[r2SCAN+rVV10] tetragonal Cs2TiI2Br4 (I4/mmm): formation energy relative to the convex hull = 6 meV atom⁻¹, energy of cohesion = 3.31 eV/atom, mass per unit volume = 4.52 g/cm^3, ΔHf (incl. SOC) = -1.608 eV/atom
[r2SCAN] rhombohedral Y2Ni17 (R-3m): ρ × λ (worst axis) = 14.9 ×10⁻¹⁶ Ω m², transport spin polarization = 51 %
[rSCAN] tetragonal HfCo2Au (P4/mmm): calculated band gap Eg = 0.0 eV
[r2SCAN] rhombohedral Ga4AlAs3Sb2 (R3m), -1.2% biaxial strain in the (10-10) plane: softest optical mode frequency at q = 0 (negative if unstable) = 38.26 1/cm
[r2SCAN] arsenopyrite-type FeAsTe: vibrational free energy at 50 K = 38 meV atom⁻¹, vibrational free energy at 100 K = 36 meV atom⁻¹, vibrational free energy at 200 K = 21 meV atom⁻¹, vibrational free energy at 298 K = -3 meV atom⁻¹, vibrational free energy at 600 K = -120 meV atom⁻¹, vibrational free energy at 1000 K = -334 meV atom⁻¹
[HSE06] WMoIrCo (Pmmm), +1.2% biaxial strain in the (001) plane: mean density of states in a window of roughly ±0.2 eV centred on EF = 0.369 states/eV per atom, mean Fermi speed = 8.038 10⁵ m/s, strain-induced change in total energy = 6.634 meV atom⁻¹, average of the two in-plane principal stresses (tension taken as positive) = 6.726 GPa
[r2SCAN] Sr2Cu6Ge2P3 (I4/mmm): volume-normalised absorption cross-section of a small spherical particle in water over 400–700 nm = 15 μm²/μm³, volume-normalised absorption cross-section of a small spherical particle in water over 700–1350 nm = 12 μm²/μm³
[r2SCAN shifted to the HSE06 gap] K4AgNp3O12 (Im-3m): linear absorption coefficient (direct transitions, 589 nm) = 0.00 per μm, ideal solar cell efficiency η (thickness L = 0.5 μm, direct absorption) = 3.7 %